DFT results

| Crystal | Space group | Method | Result |
|---|---|---|---|
| As2 Br2 S1 Se1 | Pm | HSE06+D3 | unit cell volume 160.2 Å³; number of atoms in the cell 6 |
| Pb1 S2 Sn1 | Pmn2<sub>1</sub> | optB86b-vdW | unit cell volume 204.6 Å³; number of atoms in the cell 8; volume per atom 25.57 Å³ |
| N3 Y2 Zr2 | R-3m | r²SCAN | unit cell volume (hexagonal axes, Z = 3) 322.8 Å³; volume per atom 15.37 Å³ |
| silver arsenate (Ag<sub>3</sub>AsO<sub>4</sub>) | P-43n | GGA-PBE | unit cell volume (16 atoms) 241.1 Å³; volume per atom 15.07 Å³ |
| Dy3 Mg2 Mn13 | C2/m | GGA-PBE | unit cell volume 553.3 Å³; number of formula units Z 2 |
| SnSTe | Pmc21 | r2SCAN+D3(BJ) | unit cell volume (12 atoms) 333.4 Å³; volume per atom 27.79 Å³ |
| molybdenum monoarsenide (MoAs) | P-6m2 | r²SCAN | unit cell volume (Z = 1) 32.35 Å³ |
| La2Rh3Si5 | Ibam | r²SCAN | unit cell volume (40 atoms) 700.0 Å³ |
| Cd1 In3 | R-3m | r²SCAN | unit cell volume (hexagonal axes, Z = 3) 310.1 Å³ |
| C<sub>12</sub>H<sub>12</sub>Cl<sub>4</sub>N<sub>2</sub>Ni | P-1 | rVV10 | unit cell volume 348.6 Å³; number of atoms in the cell 31 |
| Ag2SiSe3 | P1 | r2SCAN+rVV10 | unit cell volume (Z = 2) 271.3 Å³ |
| F5 Fe1 K1 Rb1 | C2/m | PBE+U | unit cell volume (32 atoms) 538.2 Å³ |